Simulation summary

formula & space group & case & theory & unrelaxed formation energy E_f [eV] \\
\hline
ThPb3 & Pm-3m, no. 221 & neutral Pb vacancy, Pb-rich & r2SCAN & 0.72 \\